Simulation summary

Rb2Li2SiO4 [No. 2] by DFT (r2SCAN) -> mass per unit volume 3.60 g/cc, formation energy with respect to competing phases -18 meV per atom, cohesive energy 4.69 eV/atom
YbLuGa4 [No. 164] by DFT (r2SCAN) -> mass per unit volume 8.94 g/cc, formation energy with respect to competing phases 27 meV per atom, cohesive energy 3.58 eV/atom, density of states at the Fermi level 0.49 per eV per atom
LiOH·2H2O [P1] by DFT (r2SCAN) -> mass per unit volume 1.55 g/cc, formation energy with respect to competing phases 34 meV per atom, cohesive energy 3.64 eV/atom
Zr4P3Te2 [No. 166] by DFT-PBEsol -> mass per unit volume 6.13 g/cc, density of states at the Fermi level 0.42 per eV per atom
chalcopyrite-type NaPN2 by DFT (r2SCAN) -> mass per unit volume 3.17 g/cc, formation energy with respect to competing phases -210 meV per atom, cohesive energy 4.31 eV/atom
K3Fe2Cl9 [No. 5] by r2SCAN+U+rVV10 -> mass per unit volume 2.64 g/cc, formation energy with respect to competing phases -4 meV per atom
YBiTeI [No. 166] by r2SCAN+rVV10 -> mass per unit volume 6.07 g/cc, formation energy with respect to competing phases 62 meV per atom, cohesive energy 3.89 eV/atom
Zr4ReGa3 [No. 140] by DFT-PBE -> mass per unit volume 8.48 g/cc, formation energy with respect to competing phases 77 meV per atom, cohesive energy 5.54 eV/atom, density of states at the Fermi level 0.96 per eV per atom